Computed values

Calculations on ordered Mg₀.₂₅Hg₀.₇₅S₀.₅Se₀.₅ in R3m (lattice fixed to that of MgCd₃S₂Se₂) with DFT-r2SCAN yield a bulk elastic modulus of 59 GPa.
Calculations on Cs2 O9 V4 in I-42d with r2SCAN+U yield an electron effective mass of 39.00 m0.
With DFT-PBEsol, we obtain for AuIn2 in Fm-3m (+0.75% uniaxial strain along [110]) a lowest zone-center optical phonon frequency (negative if imaginary) of 114.8 cm^-1.
Calculations on a-Ge₀.₄₅Se₀.₂₉Te₀.₁₅Sb₀.₁₁ with r2SCAN with HSE06's shift (remark: a learned potential made the glass; this method failed a lab check: Tauc gap, between like materials) yield a theoretical Tauc optical gap of 0.507 eV.
Calculations on Mn3 Pd1 Pt2 in P3m1 (FM) with DFT-PBEsol yield a volume per atom of 14 Å^3/atom.
Calculations on Ca1 Mo2 O5 in P2₁/m (+3% isotropic strain within the (100) plane) with HSE03 (remark: doubtful: the cell isn't fully relaxed) yield a total energy per atom referenced to zero strain of 18.04 meV/atom and a mean biaxial stress (tension positive) of 6.995 GPa.
Calculations on Cu1 Na1 P1 S4 in I4/mcm with DFT-r2SCAN yield an unsigned quadrupole coupling constant (QCC) of Cu of 9.41 MHz, a position of the highest-frequency peak in the copper NQR spectrum of 4.84 MHz, an electric field gradient Vzz at P of -0.66 ×10²¹ V/m², an EFG asymmetry parameter η at the P site of 0.00, an electric field gradient Vzz at S of 16.5 ×10²¹ V/m² and an EFG asymmetry parameter η at the S site of 0.60.
Calculations on rhombohedral SbI3 in R-3 with r2SCAN+rVV10 yield a bulk elastic modulus of 13 GPa.